formula; symmetry; case; functional; remark; result
trigonal LaAlWO6; P312; n-type conduction; HSE06 + spin-orbit coupling; -; "Seebeck coefficient α for a doping density of 1e+18/cm³ at 300 K -528 μV K⁻¹; Seebeck coefficient α for a doping density of 1e+19/cm³ at 300 K -332 μV K⁻¹; Seebeck coefficient α for a doping density of 1e+20/cm³ at 300 K -152 μV K⁻¹; Seebeck coefficient α for a doping density of 1e+21/cm³ at 300 K -43 μV K⁻¹"
monoclinic BaTi2O5; C2; n-type conduction; HSE06 + spin-orbit coupling; -; "Seebeck coefficient α for a doping density of 1e+18/cm³ at 300 K -516 μV K⁻¹; Seebeck coefficient α for a doping density of 1e+19/cm³ at 300 K -320 μV K⁻¹; Seebeck coefficient α for a doping density of 1e+20/cm³ at 300 K -142 μV K⁻¹; Seebeck coefficient α for a doping density of 1e+21/cm³ at 300 K -37 μV K⁻¹"
Y2AgF7; R-3m; holes; HSE06 + spin-orbit coupling; The holes are so heavy that they may hop rather than move in bands, which the calculation assumes; "Seebeck coefficient α for a doping density of 1e+18/cm³ at 300 K 698 μV K⁻¹; Seebeck coefficient α for a doping density of 1e+19/cm³ at 300 K 499 μV K⁻¹; Seebeck coefficient α for a doping density of 1e+20/cm³ at 300 K 302 μV K⁻¹; Seebeck coefficient α for a doping density of 1e+21/cm³ at 300 K 123 μV K⁻¹"
monoclinic La2N2S; C2/c; holes in the valence band; HSE06 + spin-orbit coupling; -; "Seebeck coefficient α for a doping density of 1e+18/cm³ at 300 K 594 μV K⁻¹; Seebeck coefficient α for a doping density of 1e+19/cm³ at 300 K 397 μV K⁻¹; Seebeck coefficient α for a doping density of 1e+20/cm³ at 300 K 209 μV K⁻¹; Seebeck coefficient α for a doping density of 1e+21/cm³ at 300 K 52 μV K⁻¹"
monoclinic LiBaB3S6; Cc; holes in the valence band; HSE06 + spin-orbit coupling; -; "Seebeck coefficient α for a doping density of 1e+18/cm³ at 300 K 655 μV K⁻¹; Seebeck coefficient α for a doping density of 1e+19/cm³ at 300 K 457 μV K⁻¹; Seebeck coefficient α for a doping density of 1e+20/cm³ at 300 K 262 μV K⁻¹; Seebeck coefficient α for a doping density of 1e+21/cm³ at 300 K 85 μV K⁻¹"
tetragonal Na2MgB4N4H20; I41/a; holes in the valence band; r2SCAN + spin-orbit coupling; The holes are so heavy that they may hop rather than move in bands, which the calculation assumes; "Seebeck coefficient α for a doping density of 1e+18/cm³ at 300 K 766 μV K⁻¹; Seebeck coefficient α for a doping density of 1e+19/cm³ at 300 K 568 μV K⁻¹; Seebeck coefficient α for a doping density of 1e+20/cm³ at 300 K 369 μV K⁻¹; Seebeck coefficient α for a doping density of 1e+21/cm³ at 300 K 171 μV K⁻¹"
orthorhombic LaAsS; Pnma; holes in the valence band; r2SCAN + spin-orbit coupling; The undoped crystal's own electrons and holes change the coefficient by 10 μV/K or more up to 10¹⁸ per cm³ at 300 K, up to 10¹⁹ at 600 K and up to 10²⁰ at 900 K, and the second set's often at heavier doping and lower temperature too. Those values, of which some even have their sign reversed, hang on the gap, and on giving electrons and holes the same relaxation time. r2SCAN usually makes a gap too narrow. HSE06 gives these bands a gap of 0.10 eV; "Seebeck coefficient α for a doping density of 1e+18/cm³ at 300 K 77 μV K⁻¹; Seebeck coefficient α for a doping density of 1e+19/cm³ at 300 K 145 μV K⁻¹; Seebeck coefficient α for a doping density of 1e+21/cm³ at 300 K 36 μV K⁻¹"
hexagonal PrAuGe; P63mc; holes in the valence band; r2SCAN + spin-orbit coupling; The undoped crystal's own electrons and holes change the coefficient by 10 μV/K or more up to 10²¹ per cm³ at 300 K, up to 10²¹ at 600 K and up to 10²¹ at 900 K, and the second set's often at heavier doping and lower temperature too. Those values, of which some even have their sign reversed, hang on the overlap, and on giving electrons and holes the same relaxation time. r2SCAN can close a real gap. In the DFT code and without spin-orbit coupling, HSE06 gives these bands no gap; "Seebeck coefficient α for a doping density of 1e+18/cm³ at 300 K -7 μV K⁻¹; Seebeck coefficient α for a doping density of 1e+19/cm³ at 300 K -7 μV K⁻¹; Seebeck coefficient α for a doping density of 1e+20/cm³ at 300 K -7 μV K⁻¹; Seebeck coefficient α for a doping density of 1e+21/cm³ at 300 K 0 μV K⁻¹"
wurtzite AlAs; P63mc; electrons; HSE06 + spin-orbit coupling; -; "Seebeck coefficient α for a doping density of 1e+18/cm³ at 300 K -584 μV K⁻¹; Seebeck coefficient α for a doping density of 1e+19/cm³ at 300 K -387 μV K⁻¹; Seebeck coefficient α for a doping density of 1e+20/cm³ at 300 K -199 μV K⁻¹; Seebeck coefficient α for a doping density of 1e+21/cm³ at 300 K -59 μV K⁻¹"
Li2PtF6; P42/mnm; electrons; HSE06 + spin-orbit coupling; -; "Seebeck coefficient α for a doping density of 1e+18/cm³ at 300 K -779 μV K⁻¹; Seebeck coefficient α for a doping density of 1e+19/cm³ at 300 K -581 μV K⁻¹; Seebeck coefficient α for a doping density of 1e+20/cm³ at 300 K -382 μV K⁻¹; Seebeck coefficient α for a doping density of 1e+21/cm³ at 300 K -182 μV K⁻¹"
NaNbSe2; P63/mmc; electrons; r2SCAN + spin-orbit coupling; The undoped crystal's own electrons and holes change the coefficient by 10 μV/K or more up to 10¹⁸ per cm³ at 600 K and up to 10¹⁹ at 900 K, and the second set's often at heavier doping and lower temperature too. Those values hang on the gap, and on giving electrons and holes the same relaxation time. r2SCAN usually makes a gap too narrow. HSE06 gives these bands a gap of 0.97 eV; "Seebeck coefficient α for a doping density of 1e+18/cm³ at 300 K -588 μV K⁻¹; Seebeck coefficient α for a doping density of 1e+19/cm³ at 300 K -391 μV K⁻¹; Seebeck coefficient α for a doping density of 1e+20/cm³ at 300 K -206 μV K⁻¹"
α-Sr2V2O7; P-1; holes; r2SCAN + spin-orbit coupling; The holes are so heavy that they may hop rather than move in bands, which the calculation assumes; "Seebeck coefficient α for a doping density of 1e+18/cm³ at 300 K 761 μV K⁻¹; Seebeck coefficient α for a doping density of 1e+19/cm³ at 300 K 562 μV K⁻¹; Seebeck coefficient α for a doping density of 1e+20/cm³ at 300 K 365 μV K⁻¹; Seebeck coefficient α for a doping density of 1e+21/cm³ at 300 K 177 μV K⁻¹"
cubic CuCo4GaS8; F-43m; holes in the valence band; r2SCAN + spin-orbit coupling; The undoped crystal's own electrons and holes change the coefficient by 10 μV/K or more up to 10¹⁸ per cm³ at 600 K and up to 10²⁰ at 900 K, and the second set's often at heavier doping and lower temperature too. Those values, of which some even have their sign reversed, hang on the gap, and on giving electrons and holes the same relaxation time. r2SCAN usually makes a gap too narrow. HSE06 gives these bands a gap of 1.56 eV; "Seebeck coefficient α for a doping density of 1e+18/cm³ at 300 K 812 μV K⁻¹; Seebeck coefficient α for a doping density of 1e+19/cm³ at 300 K 614 μV K⁻¹; Seebeck coefficient α for a doping density of 1e+20/cm³ at 300 K 416 μV K⁻¹; Seebeck coefficient α for a doping density of 1e+21/cm³ at 300 K 218 μV K⁻¹"
orthorhombic Cu2ZnSiTe2Se2; Fmm2; n-type conduction; r2SCAN + spin-orbit coupling; The undoped crystal's own electrons and holes change the coefficient by 10 μV/K or more up to 10¹⁸ per cm³ at 600 K and up to 10¹⁹ at 900 K, and the second set's often at heavier doping and lower temperature too. Those values hang on the gap, and on giving electrons and holes the same relaxation time. r2SCAN usually makes a gap too narrow. HSE06 gives these bands a gap of 0.85 eV; "Seebeck coefficient α for a doping density of 1e+18/cm³ at 300 K -321 μV K⁻¹; Seebeck coefficient α for a doping density of 1e+19/cm³ at 300 K -146 μV K⁻¹; Seebeck coefficient α for a doping density of 1e+20/cm³ at 300 K -51 μV K⁻¹"
orthorhombic La2YSbO7; Imma; n-type conduction; HSE06 + spin-orbit coupling; -; "Seebeck coefficient α for a doping density of 1e+18/cm³ at 300 K -404 μV K⁻¹; Seebeck coefficient α for a doping density of 1e+19/cm³ at 300 K -213 μV K⁻¹; Seebeck coefficient α for a doping density of 1e+20/cm³ at 300 K -70 μV K⁻¹"
Ba2P2TeO9; P-1; electrons; r2SCAN + spin-orbit coupling; -; "Seebeck coefficient α for a doping density of 1e+18/cm³ at 300 K -604 μV K⁻¹; Seebeck coefficient α for a doping density of 1e+19/cm³ at 300 K -406 μV K⁻¹; Seebeck coefficient α for a doping density of 1e+20/cm³ at 300 K -210 μV K⁻¹; Seebeck coefficient α for a doping density of 1e+21/cm³ at 300 K -43 μV K⁻¹"
wolframite-type ScTaO4; P2/c; holes in the valence band; r2SCAN + spin-orbit coupling; -; "Seebeck coefficient α for a doping density of 1e+18/cm³ at 300 K 743 μV K⁻¹; Seebeck coefficient α for a doping density of 1e+19/cm³ at 300 K 545 μV K⁻¹; Seebeck coefficient α for a doping density of 1e+20/cm³ at 300 K 349 μV K⁻¹; Seebeck coefficient α for a doping density of 1e+21/cm³ at 300 K 171 μV K⁻¹"
monoclinic Sr2Mg2As3; C2/m; n-type conduction; HSE06 + spin-orbit coupling; -; "Seebeck coefficient α for a doping density of 1e+18/cm³ at 300 K -506 μV K⁻¹; Seebeck coefficient α for a doping density of 1e+19/cm³ at 300 K -309 μV K⁻¹; Seebeck coefficient α for a doping density of 1e+20/cm³ at 300 K -122 μV K⁻¹"
Ba2SiS4; Pnma; electrons; r2SCAN + spin-orbit coupling; -; "Seebeck coefficient α for a doping density of 1e+18/cm³ at 300 K -549 μV K⁻¹; Seebeck coefficient α for a doping density of 1e+19/cm³ at 300 K -352 μV K⁻¹; Seebeck coefficient α for a doping density of 1e+20/cm³ at 300 K -165 μV K⁻¹"
wurtz-kesterite Li2ZnSnS4; -; n-type conduction; HSE06 + spin-orbit coupling; -; "Seebeck coefficient α for a doping density of 1e+18/cm³ at 300 K -381 μV K⁻¹; Seebeck coefficient α for a doping density of 1e+19/cm³ at 300 K -194 μV K⁻¹; Seebeck coefficient α for a doping density of 1e+20/cm³ at 300 K -66 μV K⁻¹; Seebeck coefficient α for a doping density of 1e+21/cm³ at 300 K -53 μV K⁻¹"
monoclinic Lu2O2(O2); C2/m; n-type conduction; HSE06 + spin-orbit coupling; -; "Seebeck coefficient α for a doping density of 1e+18/cm³ at 300 K -721 μV K⁻¹; Seebeck coefficient α for a doping density of 1e+19/cm³ at 300 K -523 μV K⁻¹; Seebeck coefficient α for a doping density of 1e+20/cm³ at 300 K -329 μV K⁻¹; Seebeck coefficient α for a doping density of 1e+21/cm³ at 300 K -151 μV K⁻¹"
Cu2In2Te3S; C2; electrons; HSE06 + spin-orbit coupling; -; "Seebeck coefficient α for a doping density of 1e+18/cm³ at 300 K -217 μV K⁻¹; Seebeck coefficient α for a doping density of 1e+19/cm³ at 300 K -70 μV K⁻¹; Seebeck coefficient α for a doping density of 1e+20/cm³ at 300 K -51 μV K⁻¹"
monoclinic CaTi(PO4)2; C2/m; n-type conduction; HSE06 + spin-orbit coupling; -; "Seebeck coefficient α for a doping density of 1e+18/cm³ at 300 K -730 μV K⁻¹; Seebeck coefficient α for a doping density of 1e+19/cm³ at 300 K -532 μV K⁻¹; Seebeck coefficient α for a doping density of 1e+20/cm³ at 300 K -335 μV K⁻¹; Seebeck coefficient α for a doping density of 1e+21/cm³ at 300 K -142 μV K⁻¹"
monoclinic Na2ZnSiO4; Pc; holes in the valence band; HSE06 + spin-orbit coupling; The holes are so heavy that they may hop rather than move in bands, which the calculation assumes; "Seebeck coefficient α for a doping density of 1e+18/cm³ at 300 K 745 μV K⁻¹; Seebeck coefficient α for a doping density of 1e+19/cm³ at 300 K 547 μV K⁻¹; Seebeck coefficient α for a doping density of 1e+20/cm³ at 300 K 350 μV K⁻¹; Seebeck coefficient α for a doping density of 1e+21/cm³ at 300 K 163 μV K⁻¹"